DFT results

formula	symmetry	method	result
LaRuRhAs2	I-4m2	HSE06	unit cell volume 189.0 Å³; number of formula units Z 2
Mg$_4$Cd$_3$O$_7$	C2/m	r2SCAN	unit-cell volume 310.1 Å³; number of formula units Z 2
Co8Pt3	C2/m	PBEsol	volume of the unit cell 259.8 Å³; number of formula units Z 2
HfZr$_3$Ti$_3$Sn	P3m1	PET-MAD-S 1.6 (machine-learned potential)	unit cell volume 329.4 Å³; number of atoms in the cell 16; volume per atom 20.59 Å³